First-principles data

Compound & Symmetry & System & Functional & Remark & MLIP-BTE κ_l ∥ b at room temperature [W m-1 K-1] & c-axis phonon thermal conductivity κ_ph at room temperature (Boltzmann transport equation, MLFF) [W m-1 K-1] & Mean phonon thermal conductivity κ_ph at room temperature and 20 nm grain size from the Boltzmann transport equation with a machine-learned interatomic potential [W m-1 K-1] \\
\hline
Ni4(PO4)3 & I-42d & temperature: 300, grain: 20 & Boltzmann equation in PET-OMat, on a structure that the potential relaxed and DFT didn't & without scattering by electrons or spins; metallic, and in good metals electrons carry most of the heat; the lattice part leaves out scattering by electrons, so may be too high & 4.30 & 2.97 & 1.96 \\